| Crystal | Space group | Theory | Result |
|---|---|---|---|
| La3 Sb1 | Pm3̄m | r2SCAN | cell volume V 125.2 Å³; number of atoms in the cell 4; volume per atom 31.30 Å³ |
| Y8NiPd2 | C2/m | r2SCAN | conventional cell volume 574.9 Å³; number of atoms in the cell 22 |